Simulation summary

Sn3Nb2Zr3 (P63/mcm, No. 193), neutral Sn_i defect, 32 atoms per supercell by LAK => density of states within about 0.4 eV of the Fermi level 0.507 states/eV per atom
SnNbHfS6 (P-31c, No. 163) by r²SCAN+D3(BJ) => density of states within about 0.4 eV of the Fermi level 0.235 states/eV per atom
WTaGe (P31m, No. 157), vanadium-for-Ta substitution, 1 of 9 replaced by r2SCAN => density of states within about 0.4 eV of the Fermi level 0.401 states/eV per atom
MoV3S5Se3 (P3m1, No. 156), lattice fixed to that of W3MoS5Se3 by PBEsol => density of states within about 0.4 eV of the Fermi level 0.368 states/eV per atom, spin polarisation near the Fermi level -15.62 %, largest spin moment on one atom 0.981 μB
InAu2PdCo (P3m1, No. 156) by PBEsol => density of states within about 0.4 eV of the Fermi level 0.937 states/eV per atom, largest spin moment on one atom 1.873 μB
zeta phase Zn13Fe, +2.4% biaxial strain parallel to (001) by r2SCAN => density of states within about 0.4 eV of the Fermi level 0.272 states/eV per atom, mean in-plane stress, positive in tension 3.883 GPa
InZnZr2 (P4/mmm, No. 123) by OFR2 => density of states within about 0.4 eV of the Fermi level 0.810 states/eV per atom
Mo3TaS4Te4 (Pm, No. 6) by optB88-vdW => density of states within about 0.4 eV of the Fermi level 0.310 states/eV per atom
molybdenum phosphide (P3m1, No. 156), Br_P defect, 1 of 18 replaced by r2SCAN => density of states within about 0.4 eV of the Fermi level 0.385 states/eV per atom
W2TiMoTe8 (P-6m2), +1.5% uniaxial strain along [11-20], other dimensions held by r²SCAN+rVV10 => density of states within about 0.4 eV of the Fermi level 0.217 states/eV per atom, energy relative to the unstrained cell 2.046 meV/atom, uniaxial stress, positive in tension 1.690 GPa
Ga2PdPtZr2 (P-6m2, No. 187), neutral V_Ga defect (next to 3 Pt), 36 atoms per supercell by PBEsol => density of states within about 0.4 eV of the Fermi level 0.623 states/eV per atom
Pt2Si3 (P63/mmc, No. 194), Bi_Si defect (6-fold site), 16.7% Bi substitution by HSE06 => density of states within about 0.4 eV of the Fermi level 0.309 states/eV per atom
Pd4W (I4/m, No. 87) by rMS-RPBEl => density of states within about 0.4 eV of the Fermi level 0.686 states/eV per atom
CrMo2WC4 (Pmm2, No. 25), Pmm2-ordered, unlike-pair fraction 22% by LDA => density of states within about 0.4 eV of the Fermi level 0.268 states/eV per atom
Cr4NbHf (F-43m, No. 216) by TM => density of states within about 0.4 eV of the Fermi level 0.736 states/eV per atom
Ge2SnTe2S2 (Cm, No. 8) by LDA => density of states within about 0.4 eV of the Fermi level 0.374 states/eV per atom
As (Pm-3m) by r²SCAN+D3(BJ) => density of states within about 0.4 eV of the Fermi level 0.248 states/eV per atom
NbZr5B5 (C2/m, No. 12) by PBEsol => density of states within about 0.4 eV of the Fermi level 0.514 states/eV per atom
Ta2WCo9 (R3m) by r2SCAN => density of states within about 0.4 eV of the Fermi level 0.825 states/eV per atom
D024 TiPd3 (P63/mmc), Mn substituting for Pd (site 2 of 2), 1 in 36 by r2SCAN => density of states within about 0.4 eV of the Fermi level 0.480 states/eV per atom, spin polarisation near the Fermi level -24.81 %, net spin moment of the cell 2.854 μB, largest spin moment on one atom 4.008 μB
Zn5Y2Si (P21/m, No. 11), Al_Zn defect (3-fold site), 1 of 20 replaced by HSE06 => density of states within about 0.4 eV of the Fermi level 0.278 states/eV per atom
NbLa2MgO6 (R-3, No. 148) by r2SCAN => density of states within about 0.4 eV of the Fermi level 0.371 states/eV per atom
InAgNiAu (F222, No. 22) by WC => density of states within about 0.4 eV of the Fermi level 0.516 states/eV per atom
ordered PdSe0.75S1.25 (P3m1, No. 156) by r2SCAN => density of states within about 0.4 eV of the Fermi level 0.330 states/eV per atom